Simulation summary

r2SCAN predicts that RbClO₂ (space group Cmcm) has an energy above hull (E_hull) of 357 meV/atom, a cohesive energy of the solid of 2.70 eV per atom and a theoretical density of 3.17 g/cm^3.
r2SCAN gives Ta2Li (space group P21/m) (at 15 GPa) a lowest ω_opt(Γ) (< 0 if imaginary) of 66.06 cm^-1.
MACE-MPA-0 (machine-learned potential) gives LaHgO6I (space group P312) an atomic volume of 15.3 Å^3/atom.
r2SCAN+rVV10 gives La₂CaSe₄ (space group Cmcm) a La quadrupolar coupling magnitude of 19.0 MHz and a highest zero-field quadrupole resonance frequency of the La nuclei of 4.03 MHz.
r2SCAN+rVV10 predicts that C₇H₉CuMo₃N₅O₁₀ (space group P2₁/m) has an oxygen 2p occupation number per atom of 4.7, a VBM-referenced center of mass of the occupied O 2p partial DOS of -3.08 eV, a nitrogen 2p occupation number per atom of 3.4, a VBM-referenced center of mass of the occupied N 2p partial DOS of -5.14 eV, a hydrogen 1s occupation number per atom of 0.6 and a VBM-referenced center of mass of the occupied H 1s partial DOS of -5.19 eV.
r2SCAN gives Sn₃RhRu₂Mg₃ (space group P6̄2m) a reflectance dip wavelength of 460 nm and a dip reflectivity R_dip of 35 %.
r2SCAN predicts that V4Cr3 (space group R-3m) has a real part of the dielectric function at 633 nm of -0.16 and an imaginary part of the dielectric function at 633 nm of 32.
r2SCAN+rVV10 predicts that PtBa₂ (space group P3̄m1) has a rigidity modulus of 6.2 GPa, a Young's modulus (Y) of 16.5 GPa, a Poisson ratio of 0.33, a theoretical density of 5.83 g/cm^3, a bulk modulus of 15.1 GPa and a Ranganathan–Ostoja-Starzewski anisotropy index of 4.5.
r2SCAN+rVV10 predicts that CrZnRb₂S₄ (space group Fddd) has an atomic volume of 26.9 Å^3/atom.
r2SCAN gives PdBiCa₂O₆ (space group P2₁/c) a daylight transmission at 10 nm thickness of 59 %, an energy width ΔE of the hyperbolic window of 0.00 eV and a mean imaginary dielectric constant ε₂ due to interband transitions at wavelengths of 800 to 2500 nm of 3.9.
HISS gives InPt₂Zn (space group Pmm2) a calculated energy band gap of 0.00 eV.
PET-MAD-S 1.6 (machine-learned potential) gives Sn₃CuAu₂(112̄0) (space group P6₃22) (thickness t = 11.1 Å) a surface energy per unit area of 0.73 J/m^2.
r2SCAN gives Al₅Au₄Ca₂ (space group Fmmm) a formation energy of -0.59 eV per atom.
HSE06, of the electrons alone, at long wavelengths gives NiNa₂C₆ (space group P4/mmm) a birefringence magnitude of 0.046 and a refractive index (RI) of 2.052.
r2SCAN predicts that VMgEu₂O₆ (space group C2/m) has an atomic volume of 11.4 Å^3/atom.
HSE06 + spin-orbit coupling predicts that conduction-band electrons in α-AlCaF₅ has a maximum power factor per unit relaxation time (PF/τ) at 300 K of 3.2 ×10¹⁰ W/(m K² s), a maximum power factor per unit relaxation time (PF/τ) at 600 K of 8.9 ×10¹⁰ W/(m K² s) and a maximum power factor per unit relaxation time (PF/τ) at 900 K of 16 ×10¹⁰ W/(m K² s).
r2SCAN+rVV10 gives Pb₃CaS₄ (space group Cmmm) a hole mass parallel to the c-axis of 0.13 mₑ, an effective mass of holes in the b direction of 0.18 mₑ and an effective mass of holes in the a direction of 0.19 mₑ.
r2SCAN gives In₃Hg₂NiY₃ (space group P6̄2m) an interband ε2 at 3 eV of 19 and an interband ε2 at 5 eV of 7.6.
r2SCAN gives Hf4TiN4 (space group I4/m) a NN Hf–N separation of 2.17 angstrom and a NN Ti–N separation of 2.20 angstrom.
r2SCAN gives Ca4Ni3(CN)2C (space group C2/m) a formation energy of -0.46 eV per atom.
r2SCAN predicts that Mg2Pd3Ga2 (space group C2/m) has an average Bader volume of Mg of 5.7 Å3, an average Bader volume of Pd of 21.9 Å3 and an average Bader volume of Ga of 16.5 Å3.
r2SCAN gives CoSe₅ (space group P2/m) a ⟨q_Bader⟩(Co) of 0.53 e and a ⟨q_Bader⟩(Se) of -0.11 e.
HISS predicts that hafnium on the scandium site in ScGe₂ (space group C2/c) (1 in every 10 substituted) has a density of states within about 0.4 eV of the Fermi energy of 0.289 states/eV per atom.
r2SCAN+rVV10 with HSE06 band edges predicts that R-3m RbTbS2(10-14) on P-3m1 CaMg2As2(10-11) (remark: 4f levels left out) has a hole barrier from RbTbS₂ into CaMg₂As₂ of -1.56 eV and an electron barrier from CaMg₂As₂ into RbTbS₂ of -0.279 eV.